DFT (r2SCAN) run on Mg6RhBi2 (#189) finished: density of states at the Fermi level with spin-orbit coupling = 0.44 per eV per atom
DFT (r2SCAN) run on CaHgPb (#194) finished: density of states at the Fermi level with spin-orbit coupling = 0.30 per eV per atom
DFT (r2SCAN) run on Ta3C2 (R-3m) finished: density of states at the Fermi level with spin-orbit coupling = 0.24 per eV per atom, SOC-corrected cohesive energy = 8.26 eV/atom
DFT (r2SCAN) run on Y3Sc4Ir4 (#71) finished: density of states at the Fermi level with spin-orbit coupling = 0.55 per eV per atom, SOC-corrected cohesive energy = 5.70 eV/atom
DFT (r2SCAN) run on CeIr3 (R-3m) finished: density of states at the Fermi level with spin-orbit coupling = 0.90 per eV per atom
DFT (r2SCAN) run on Ba2Cu3AuSb4 (#115) finished: density of states at the Fermi level with spin-orbit coupling = 0.35 per eV per atom
DFT (r2SCAN) run on LaNiIrSnP (#129) finished: density of states at the Fermi level with spin-orbit coupling = 0.38 per eV per atom
DFT (r2SCAN) run on InIrO4 (#14) finished: density of states at the Fermi level with spin-orbit coupling = 0.16 per eV per atom
DFT (r2SCAN) run on K2Cu3US5 (Cmcm) finished: density of states at the Fermi level with spin-orbit coupling = 0.31 per eV per atom
DFT (r2SCAN) run on KPtNpS3 (#63) finished: density of states at the Fermi level with spin-orbit coupling = 0.46 per eV per atom
DFT (r2SCAN) run on Y2PdPt (#11) finished: density of states at the Fermi level with spin-orbit coupling = 0.64 per eV per atom
DFT (r2SCAN) run on Zr3Pt (#63) finished: density of states at the Fermi level with spin-orbit coupling = 1.01 per eV per atom, SOC-corrected cohesive energy = 6.09 eV/atom